{"compound": "talc-1A (H2Mg3O12Si4)", "system": "temp. 300 K", "method": "r2SCAN+rVV10", "lattice thermal conductivity in 100 nm grains [W/(m K)]": 11, "isochoric heat capacity [MJ/(m³ K)]": 2.39}